{"compound": "trigonal Zn6CuCa2", "space_group": "P-3m1", "method": "HSE06", "volume of the conventional unit cell [Å³]": 169.9, "number of formula units Z": 1}
{"compound": "cubic FeCaSrH6", "space_group": "F-43m", "method": "r²SCAN", "volume of the conventional unit cell (36 atoms) [Å³]": 375.2, "volume per atom [Å³]": 10.42}
{"compound": "3R-MoSe2", "space_group": "R3m", "method": "PBE+D3(BJ)", "volume of the conventional unit cell (hexagonal axes) [Å³]": 177.3, "number of atoms in the cell": 9}
{"compound": "orthorhombic NbTaN2", "space_group": "Pmm2", "method": "PBE", "volume of the conventional unit cell [Å³]": 43.62, "number of atoms in the cell": 4}
{"compound": "trigonal ScInCu2O4", "space_group": "P-3m1", "method": "r²SCAN", "volume of the conventional unit cell [Å³]": 105.5, "number of formula units Z": 1}
{"compound": "monoclinic InAlPSb", "space_group": "Cm", "method": "PBE", "volume of the conventional unit cell (16 atoms) [Å³]": 447.4, "volume per atom [Å³]": 27.96}
{"compound": "TiSi2-type TiGe2", "method": "r²SCAN", "volume of the conventional unit cell (24 atoms) [Å³]": 379.6}
{"compound": "hexagonal SeO3", "space_group": "P6322", "method": "r²SCAN", "volume of the conventional unit cell (8 atoms) [Å³]": 73.39, "volume per atom [Å³]": 9.174}
{"compound": "cotunnite-type SrH2", "method": "PBE", "volume of the conventional unit cell [Å³]": 179.2, "number of formula units Z": 4, "volume per atom [Å³]": 14.93}
{"compound": "CdSc2O4", "space_group": "Fd-3m", "method": "PBEsol", "volume of the conventional unit cell (56 atoms) [Å³]": 724.1}
{"compound": "monoclinic Sn2MoZrS8", "space_group": "C2/m", "method": "r²SCAN", "volume of the conventional unit cell (Z = 2) [Å³]": 558.6}
{"compound": "ErGa3", "space_group": "Pm-3m", "method": "PBEsol", "volume of the conventional unit cell (Z = 1) [Å³]": 72.19}
{"compound": "rhombohedral CrZnF6", "space_group": "R-3", "method": "PBEsol", "remark": "doubtful", "volume of the conventional unit cell (hexagonal axes) [Å³]": 291.7, "number of atoms in the cell": 24}
{"compound": "monoclinic SnZn6Sc6Ge2", "space_group": "C2/m", "method": "r²SCAN", "volume of the conventional unit cell [Å³]": 543.8, "number of formula units Z": 2, "volume per atom [Å³]": 18.13}
{"compound": "monoclinic GaCaH5", "space_group": "P21", "method": "MACE-MPA-0+D3(BJ) (machine-learned potential)", "volume of the conventional unit cell (14 atoms) [Å³]": 148.0}
{"compound": "tetragonal SnSiO4", "space_group": "I41/amd", "method": "rigid-ion Morse (force field)", "volume of the conventional unit cell (24 atoms) [Å³]": 258.0}